Q: What does r²SCAN give for tetragonal intermetallic CrPd12Pt3 (No. 123)?
A: The energy above hull is 33 meV/atom, the cohesive energy is 4.41 eV/atom, the states at Fermi level is 1.34 per eV per atom, the unenhanced Sommerfeld coefficient is 50.4 mJ/(mol K²), the density is 13.31 g/cm³ and the formation energy with spin-orbit coupling is -0.057 eV/atom.

Task: estimate the r²SCAN+rVV10 result for monoclinic lanthanum tin selenide La6SnSe5 (No. 12).
Answer: energy above hull 2 meV/atom, cohesive energy 5.59 eV/atom, states at Fermi level 0.47 per eV per atom, unenhanced Sommerfeld coefficient 13.4 mJ/(mol K²), density 6.34 g/cm³ and formation energy with spin-orbit coupling -2.062 eV/atom

Task: estimate the r²SCAN result for orthorhombic intermetallic Co2NiGa (No. 63).
Answer: energy above hull 84 meV/atom, cohesive energy 4.35 eV/atom, states at Fermi level 0.57 per eV per atom, unenhanced Sommerfeld coefficient 5.40 mJ/(mol K²) and density 8.99 g/cm³

Task: estimate the r²SCAN result for CaRu2GaP (I4mm).
Answer: energy above hull 0.0 meV/atom, cohesive energy 4.94 eV/atom, states at Fermi level 0.34 per eV per atom, unenhanced Sommerfeld coefficient 4.00 mJ/(mol K²) and density 6.69 g/cm³

Task: estimate the r²SCAN result for cubic intermetallic Co24Ni5 (No. 217).
Answer: energy above hull 74 meV/atom, cohesive energy 4.65 eV/atom, states at Fermi level 0.97 per eV per atom, unenhanced Sommerfeld coefficient 66.4 mJ/(mol K²) and density 9.00 g/cm³

Q: What does r²SCAN give for orthorhombic intermetallic CoPd (No. 65)?
A: The energy above hull is 75 meV/atom, the cohesive energy is 4.36 eV/atom, the states at Fermi level is 0.93 per eV per atom, the unenhanced Sommerfeld coefficient is 4.38 mJ/(mol K²) and the density is 10.4 g/cm³.

Q: What does r²SCAN give for trigonal barium lanthanum copper silicide BaLaCu2Si2 (No. 164)?
A: The energy above hull is 39 meV/atom, the cohesive energy is 4.35 eV/atom, the states at Fermi level is 0.34 per eV per atom, the unenhanced Sommerfeld coefficient is 4.80 mJ/(mol K²) and the density is 5.45 g/cm³.

Q: What does r²SCAN give for La2AgZn4Al3 (P-4m2)?
A: The energy above hull is 39 meV/atom, the cohesive energy is 3.16 eV/atom, the states at Fermi level is 0.39 per eV per atom, the unenhanced Sommerfeld coefficient is 9.2 mJ/(mol K²) and the density is 5.98 g/cm³.

Task: estimate the r²SCAN result for orthorhombic hafnium palladium nitride Hf3Pd2N (No. 65).
Answer: energy above hull 116 meV/atom, cohesive energy 6.36 eV/atom, states at Fermi level 0.64 per eV per atom, unenhanced Sommerfeld coefficient 9.06 mJ/(mol K²), density 13.14 g/cm³ and formation energy with spin-orbit coupling -1.014 eV/atom

Q: What does r²SCAN give for triclinic intermetallic Mg8In3 (No. 2)?
A: The energy above hull is 15 meV/atom, the cohesive energy is 2.00 eV/atom, the states at Fermi level is 0.33 per eV per atom, the unenhanced Sommerfeld coefficient is 8.5 mJ/(mol K²) and the density is 3.58 g/cm³.

Q: What does r²SCAN give for ScRhGa3 (Pm-3m)?
A: The energy above hull is 18 meV/atom, the cohesive energy is 4.33 eV/atom, the states at Fermi level is 0.40 per eV per atom, the unenhanced Sommerfeld coefficient is 4.75 mJ/(mol K²) and the density is 7.39 g/cm³.

Task: estimate the r²SCAN result for tetragonal lanthanum silver gold germanide La2AgAu3Ge4 (No. 115).
Answer: energy above hull 10 meV/atom, cohesive energy 4.26 eV/atom, states at Fermi level 0.29 per eV per atom, unenhanced Sommerfeld coefficient 6.8 mJ/(mol K²), density 9.98 g/cm³ and formation energy with spin-orbit coupling -0.627 eV/atom

Task: estimate the r²SCAN result for monoclinic intermetallic Sc8Zr4In (No. 12).
Answer: energy above hull 90 meV/atom, cohesive energy 4.45 eV/atom, states at Fermi level 1.14 per eV per atom, unenhanced Sommerfeld coefficient 35.1 mJ/(mol K²) and density 4.50 g/cm³

Q: What does r²SCAN give for cubic titanium iron rhodium germanide TiFeRhGe (No. 216)?
A: The energy above hull is 74 meV/atom, the cohesive energy is 5.22 eV/atom, the states at Fermi level is 0.30 per eV per atom, the unenhanced Sommerfeld coefficient is 2.84 mJ/(mol K²) and the density is 8.65 g/cm³.

Q: What does r²SCAN give for orthorhombic intermetallic Sc6Au5Sn (No. 71)?
A: The energy above hull is 33 meV/atom, the cohesive energy is 4.52 eV/atom, the states at Fermi level is 0.64 per eV per atom, the unenhanced Sommerfeld coefficient is 18.2 mJ/(mol K²), the density is 9.54 g/cm³ and the formation energy with spin-orbit coupling is -0.837 eV/atom.

Q: What does r²SCAN give for CaNiAs2 (P4/nmm)?
A: The energy above hull is 48 meV/atom, the cohesive energy is 3.87 eV/atom, the states at Fermi level is 0.52 per eV per atom, the unenhanced Sommerfeld coefficient is 4.88 mJ/(mol K²) and the density is 5.39 g/cm³.

Q: What does r²SCAN give for tetragonal intermetallic NiCuZn6 (No. 139)?
A: The energy above hull is 69 meV/atom, the cohesive energy is 2.27 eV/atom, the states at Fermi level is 0.22 per eV per atom, the unenhanced Sommerfeld coefficient is 4.16 mJ/(mol K²) and the density is 8.23 g/cm³.

Task: estimate the r²SCAN result for tetragonal strontium cobalt ruthenium germanide Sr2Co3RuGe4 (No. 115).
Answer: energy above hull 5 meV/atom, cohesive energy 4.36 eV/atom, states at Fermi level 0.35 per eV per atom, unenhanced Sommerfeld coefficient 8.3 mJ/(mol K²) and density 6.78 g/cm³

Q: What does r²SCAN give for orthorhombic lanthanum nickel silicide La2Ni5Si4 (No. 69)?
A: The energy above hull is 85 meV/atom, the cohesive energy is 5.18 eV/atom, the states at Fermi level is 0.70 per eV per atom, the unenhanced Sommerfeld coefficient is 18.3 mJ/(mol K²) and the density is 6.50 g/cm³.

Q: What does r²SCAN give for orthorhombic lanthanum platinum antimonide La3Pt4Sb4 (No. 71)?
A: The energy above hull is 77 meV/atom, the cohesive energy is 5.17 eV/atom, the states at Fermi level is 0.30 per eV per atom, the unenhanced Sommerfeld coefficient is 7.7 mJ/(mol K²), the density is 10.3 g/cm³ and the formation energy with spin-orbit coupling is -1.082 eV/atom.

Task: estimate the r²SCAN result for tetragonal intermetallic Ti5Pt3 (No. 115).
Answer: energy above hull 0.0 meV/atom, cohesive energy 5.92 eV/atom, states at Fermi level 0.69 per eV per atom, unenhanced Sommerfeld coefficient 13.12 mJ/(mol K²), density 10.99 g/cm³ and formation energy with spin-orbit coupling -0.866 eV/atom

Q: What does r²SCAN give for Hf2FeGe2 (C2/m)?
A: The energy above hull is 40 meV/atom, the cohesive energy is 5.60 eV/atom, the states at Fermi level is 0.40 per eV per atom, the unenhanced Sommerfeld coefficient is 4.70 mJ/(mol K²), the density is 11.1 g/cm³ and the formation energy with spin-orbit coupling is -0.571 eV/atom.

Q: What does r²SCAN give for tetragonal intermetallic HfZr2Au (No. 99)?
A: The energy above hull is 52 meV/atom, the cohesive energy is 5.60 eV/atom, the states at Fermi level is 0.63 per eV per atom, the unenhanced Sommerfeld coefficient is 5.92 mJ/(mol K²), the density is 10.88 g/cm³ and the formation energy with spin-orbit coupling is -0.329 eV/atom.

Task: estimate the r²SCAN result for orthorhombic intermetallic Mg5ZrAu6 (No. 71).
Answer: energy above hull 31 meV/atom, cohesive energy 3.49 eV/atom, states at Fermi level 0.38 per eV per atom, unenhanced Sommerfeld coefficient 10.7 mJ/(mol K²), density 10.67 g/cm³ and formation energy with spin-orbit coupling -0.607 eV/atom